Simulation summary

Crystal  Symmetry  Theory  Remark  Result  expt.
CuMgFeF₆  #102  r2SCAN+U  -  energy above the ground-state hull 32 meV per atom; mass per unit volume 4.17 g/cm3  -
K₄Ge(P₂S₆)₂  #15  r2SCAN+rVV10  -  energy above the ground-state hull 0.0 meV per atom; atomisation energy per atom 3.60 eV per atom; mass per unit volume 2.30 g/cm3  K4Ge(P2S6)2 (monoclinic): density = 2.251 g/cm³ (single crystal, calculated from X-ray cell)
Mg14NiVO16  P4/mmm  r2SCAN+U  -  energy above the ground-state hull 32 meV per atom; mass per unit volume 3.92 g/cm3  -
Tl2AgCeCl6  P21/c  r2SCAN+U  -  energy above the ground-state hull 34 meV per atom; mass per unit volume 4.86 g/cm3  -
MgZn₂Mn₃O₈  #1  r2SCAN+U  -  energy above the ground-state hull 98 meV per atom; mass per unit volume 5.11 g/cm3  -
Ba2FeNbO6  P63/mmc  r2SCAN+U  -  energy above the ground-state hull 26 meV per atom; mass per unit volume 6.27 g/cm3  -
RbLiPr₂S₄  #63  r2SCAN+rVV10  4f levels left out  energy above the ground-state hull 0.0 meV per atom; mass per unit volume 3.98 g/cm3  -
Am(OH)₂Cl  #11  r²SCAN  -  energy above the ground-state hull 0.0 meV per atom; atomisation energy per atom 4.37 eV per atom; mass per unit volume 6.91 g/cm3; SOC-corrected formation energy -2.073 eV per atom  -
Sr₃AsP₂  #189  r2SCAN+rVV10  -  energy above the ground-state hull 10 meV per atom; atomisation energy per atom 3.93 eV per atom; mass per unit volume 3.82 g/cm3  -
C₁₄H₃₈N₈NiO₁₂  #2  r2SCAN+rVV10  -  energy above the ground-state hull 184 meV per atom; atomisation energy per atom 4.22 eV per atom; mass per unit volume 1.63 g/cm3  -
Mg3N2  Ia-3  r²SCAN  -  energy above the ground-state hull 0.0 meV per atom; atomisation energy per atom 3.86 eV per atom; mass per unit volume 2.74 g/cm3  cohesive energy = 442.96 kcal/mol (enthalpy of atomisation at 298.15 K), density = 2.71 g/cm³ (specific gravity)
Cs₂GeH₄  #11  r2SCAN+rVV10  -  energy above the ground-state hull 74 meV per atom; atomisation energy per atom 2.31 eV per atom; mass per unit volume 2.90 g/cm3  -
Ga₂AlCrO₆  #146  r2SCAN+U  -  energy above the ground-state hull 20 meV per atom; mass per unit volume 5.56 g/cm3  -
LiPuVF₆  #163  r2SCAN+U  -  energy above the ground-state hull 68 meV per atom; mass per unit volume 5.70 g/cm3  -
C₂H₂N₄O₁₂  #14  r2SCAN+rVV10  -  energy above the ground-state hull 375 meV per atom; atomisation energy per atom 4.01 eV per atom; mass per unit volume 2.10 g/cm3  -
Cs₂RbMgI₅  #71  r2SCAN+rVV10  -  energy above the ground-state hull 60 meV per atom; atomisation energy per atom 2.82 eV per atom; mass per unit volume 3.94 g/cm3; SOC-corrected formation energy -1.527 eV per atom  -
C₁₆H₂₈Co₂N₂O₂₂P₄  #2  r2SCAN+rVV10  -  energy above the ground-state hull 158 meV per atom; atomisation energy per atom 4.74 eV per atom; mass per unit volume 2.08 g/cm3  -
C₁₄H₁₄F₃NO₃  #2  r2SCAN+rVV10  -  energy above the ground-state hull 262 meV per atom; atomisation energy per atom 4.88 eV per atom; mass per unit volume 1.59 g/cm3  -
Rb₄Au₂AsP  #38  r2SCAN+rVV10  -  energy above the ground-state hull 0.0 meV per atom; atomisation energy per atom 2.76 eV per atom; mass per unit volume 5.63 g/cm3; SOC-corrected formation energy -0.567 eV per atom  -
LiY2OsO6  P21/c  r²SCAN  -  energy above the ground-state hull 0.0 meV per atom; atomisation energy per atom 6.23 eV per atom; mass per unit volume 6.87 g/cm3; SOC-corrected formation energy -2.733 eV per atom  -
Na₃TlCl₆  #163  r2SCAN+rVV10  -  energy above the ground-state hull 0.0 meV per atom; atomisation energy per atom 3.03 eV per atom; mass per unit volume 3.18 g/cm3; SOC-corrected formation energy -1.656 eV per atom  -
C₄H₄Cl₆Ga₂N₂  #14  r2SCAN+rVV10  -  energy above the ground-state hull 150 meV per atom; atomisation energy per atom 4.20 eV per atom; mass per unit volume 2.23 g/cm3  -
Cs₄Nb₃Si₄O₁₇  #12  r²SCAN  -  energy above the ground-state hull 7 meV per atom; atomisation energy per atom 6.01 eV per atom; mass per unit volume 4.55 g/cm3  -
Cs₂KScF₆  #225  r²SCAN  -  energy above the ground-state hull 0.0 meV per atom; atomisation energy per atom 4.75 eV per atom; mass per unit volume 3.99 g/cm3  -